{"compound": "Y5Pd2In4", "space_group": "Pbam", "system": "(100) surface, ending in Y over In", "method": "r2SCAN meta-GGA", "WF [eV]": 3.6}
{"compound": "YMgCuP2", "space_group": "P3m1", "method": "r²SCAN+SOC", "r²SCAN energy gap with spin-orbit interaction [eV]": 0.38}